1. tetragonal CaCdBi [I4/mmm, #139]: HSE12+SOC volume 29 Å^3/atom
2. tetragonal Ni₂AuGa [P4/mmm, #123], +2.4% equibiaxial strain in (001): HSE12s volume 13 Å^3/atom